[r2SCAN with the gap of HSE06, with independent particles] rock salt ZnO (Fm-3m, cubic): extinction coefficient k of the film at 633 nm = 0.00, film n at 633 nm = 2.12